Computed values

Calculations on PtRh3Al (Imm2) with DFT-HSE06 yield a unit cell volume (Z = 2) of 138.6 Å³. Calculations on K3W2OBr10 (I4/mmm) with DFT-PBE yield a unit cell volume of 1045 Å³ and a number of formula units Z of 2. With DFT-r2SCAN, we obtain for Ba3TiO4(O2) (P4/mmm) a cell volume (10 atoms) of 162.8 Å³ and a volume per atom of 16.28 Å³. Calculations on GdNiSi (I41md) with HISS yield a unit cell volume (12 atoms) of 220.1 Å³. Calculations on C6H8FNSe2 (P41) with HSE06+D3 yield a volume of the conventional unit cell of 776.6 Å³ and a number of formula units Z of 4. Calculations on InGaAl2P3Sb (Cm) with GFN1-xTB (tight binding) yield a unit-cell volume of 373.8 Å³ and a number of formula units Z of 2. Calculations on GeSi2As3 (Cmc21) with r²SCAN+rVV10 yield a cell volume V (Z = 8) of 1113 Å³. Calculations on BaFe2TiO6 (P4/mmm) with DFT-PBEsol (remark: doubtful) yield a volume of the conventional unit cell (10 atoms) of 105.2 Å³. With rVV10, we obtain for PbTe (I4/mmm) a cell volume (Z = 4) of 298.0 Å³. Calculations on RuAl2 (Fddd) with MACE-MPA-0 (machine-learned potential) yield a conventional cell volume of 331.9 Å³, a number of formula units Z of 8 and a volume per atom of 13.83 Å³. With DFT-PBEsol, we obtain for Ga3B2As4Sb (R3m) a volume of the conventional unit cell (hexagonal axes, Z = 3) of 594.7 Å³. With DFT-r2SCAN, we obtain for L21 TaNi2Ga a unit-cell volume of 207.7 Å³ and a number of formula units Z of 4. Calculations on Zr6PdGa (Pm-3) with DFT-r2SCAN yield a unit cell volume of 164.2 Å³ and a number of formula units Z of 1. Calculations on Mg2AsN3 (Cmc21) with DFT-r2SCAN yield a unit-cell volume of 287.3 Å³ and a number of atoms in the cell of 24. Calculations on NiPtCuAl3 (Pmm2) with DFT-r2SCAN yield a unit-cell volume (6 atoms) of 95.66 Å³. Calculations on Ir2B (P21/m) with DFT-r2SCAN yield a unit cell volume of 74.16 Å³ and a number of formula units Z of 2. With DFT-r2SCAN, we obtain for Pt5Si3 (Pbam) a unit cell volume of 241.9 Å³ and a number of formula units Z of 2. Calculations on Ca9In3O2 (P-3m1) with DFT-r2SCAN yield a cell volume V (14 atoms) of 359.5 Å³. With DFT-PBEsol, we obtain for CaNiBN (P4/nmm) a cell volume of 91.90 Å³ and a number of formula units Z of 2. Calculations on ordered Ge0.25Si0.75 (P3m1) with PET-MAD-S 1.6 (machine-learned potential) yield a conventional cell volume of 166.1 Å³ and a number of atoms in the cell of 8. Calculations on CsInO2 (P63/mmc) with DFT-PBEsol yield a cell volume (Z = 2) of 133.7 Å³. Calculations on RuSbS (P21/c) with r²SCAN+rVV10 yield a volume of the unit cell (12 atoms) of 219.8 Å³. Calculations on GeO2 (Pna21) with SevenNet-l3i5+D3(BJ) (machine-learned potential) yield a volume of the unit cell (Z = 4) of 183.4 Å³. Calculations on CuGaSnSe4 (I-4) with DFT-r2SCAN yield a unit cell volume of 352.0 Å³ and a number of formula units Z of 2.